Within r2SCAN, Ba6RhP (R-3, no. 148) is found to have a mean Bader charge (Ba) of 0.75 e, a mean Bader charge (Rh) of -2.38 e and a mean Bader charge (P) of -1.98 e.
ordered ZrCuGe0.5Si0.5P (P-4m2, no. 115) was studied in r2SCAN, where its mean Bader charge (Zr) equals 1.64 e, its mean Bader charge (Cu) equals 0.17 e, its mean Bader charge (Ge) equals -0.71 e, its mean Bader charge (Si) equals -0.48 e and its mean Bader charge (P) equals -1.21 e.